DFT results

Compound & Symmetry & Functional & RI at 589 nm (polarization ⊥ c) & Refractive index for 589 nm light polarised parallel to the c-axis \\
\hline
PbHgBr₂ & R3̄m, No. 166 & r2SCAN shifted to the HSE06 gap+SOC & 2.63 & 2.66 \\